At the DFT (PBEsol) level, silicon(IV) oxide [Ama2, No. 40] (remark: doubtful: two programs disagree under PBEsol) shows a directionally averaged linear coefficient of thermal expansion (CTE) at 300 K of 18.61 ×10⁻⁶ K⁻¹. When SiO2 (amorphous, silica glass) is measured, the linear thermal expansion coefficient is 0.56 10⁻⁶/K.